r²SCAN gives ScMgIr<sub>2</sub> (No. 123) a ħω_p of 6.72 eV, a root mean square (RMS) electron velocity on the Fermi surface of 9.16 ×10⁵ m/s, a resistivity–mean free path product (ρλ) of 10.2 ×10⁻¹⁶ Ω m², a ħω_p,min of 6.66 eV, a maximum Drude plasma frequency of 6.85 eV and a resistivity scaling figure of merit ρλ for the best axis of 10.2 ×10⁻¹⁶ Ω m².

r²SCAN gives BaNiSn<sub>3</sub> (No. 31) a g(E<sub>F</sub>) of 0.28 per eV per atom.

r²SCAN gives Cr3Fe (P2/m) a shortest Cr–Cr bond length of 2.48 angstrom and a shortest Fe–Fe bond length of 2.51 angstrom.

MS1 gives TiNb<sub>2</sub>AlC<sub>2</sub> (No. 194) a density of states N(E) averaged over approximately E<sub>F</sub> ± 0.4 eV of 0.295 states/eV per atom.

r2SCAN+U gives double perovskite Sr<sub>2</sub>CoUO<sub>6</sub> a 1D u<sub>rms</sub>(Sr) at 0 K of 0.042 angstrom, a 1D u<sub>rms</sub>(Co) at 0 K of 0.040 angstrom, a 1D u<sub>rms</sub>(U) at 0 K of 0.025 angstrom and a 1D u<sub>rms</sub>(O) at 0 K of 0.061 angstrom.

r²SCAN gives Sr<sub>3</sub>Mg<sub>2</sub>Zn<sub>7</sub> (No. 166) a spectral extent of optical hyperbolicity of 0.00 eV and a mean imaginary part of the interband dielectric function from 800 to 2500 nm of 49.

r2SCAN with HSE06 band edges predicts that the point defect v<sub>S</sub> in wurtz-stannite AgCd<sub>2</sub>GaS<sub>4</sub> (4b (0.23, 0.67, 0.61)) (remark: further charges may be stable) has an ε(2+/0) − E<sub>v</sub> of 1.04 eV and an E<sub>c</sub> − ε(2+/0) of 1.18 eV.

HSE06+D3 gives Sr(SH)I (No. 62) a volume of 24.8 Å³ per atom.

HSE predicts that AcMn3Cr4O12 (Im-3) has a calculated direct gap E<sub>g</sub>^dir of 3.35 eV and a bandgap calculated with spin–orbit coupling (SOC) of 3.33 eV.

r2SCAN+U+rVV10 gives K3Mo2Br9 (P63/m) (remark: elastically unstable) a C<sub>11</sub> of 26.6 GPa, a C<sub>12</sub> of 14.9 GPa, a C<sub>13</sub> of 7.4 GPa, a C<sub>33</sub> of 24.1 GPa and a C<sub>44</sub> of -2.1 GPa.

HSE predicts that the cubic BaCl<sub>2</sub>(331) surface (No. 225) (outermost layer Cl, subsurface Ba, from the bulk band edges) has a surface electron affinity of 0.72 eV.

GGA-PBEsol gives TiNiSi<sub>2</sub> (No. 47) (at the lattice parameters of TiPtSi<sub>2</sub>) a density of states N(E) averaged over approximately E<sub>F</sub> ± 0.2 eV of 0.546 states/eV per atom, a ⟨v<sub>F</sub>⟩ of 3.994 10⁵ m/s and a largest local magnetic moment (spin contribution) of 0.000 μ_B.

r²SCAN predicts that Nb<sub>8</sub>O<sub>3</sub>(PO<sub>4</sub>)(P<sub>2</sub>O<sub>7</sub>)<sub>7</sub> (No. 1) has a formation energy from the elements of -2.50 eV per atom.

r2SCAN+rVV10 gives Ba2SrS3 (P-3m1) a 1D u<sub>rms</sub>(Ba) at 298 K of 0.097 angstrom, a 1D u<sub>rms</sub>(Sr) at 298 K of 0.097 angstrom and a 1D u<sub>rms</sub>(S) at 298 K of 0.101 angstrom.

WC predicts that YAu<sub>2</sub>Al (No. 225) (remark: doubtful) has a ⟨v<sub>F</sub>⟩ of 7.878 10⁵ m/s.

r²SCAN gives tetragonal In₂NiRh (#123) an optical dielectric constant (real part, 633 nm) of -1.1 and an optical dielectric constant (imaginary part, 633 nm) of 11.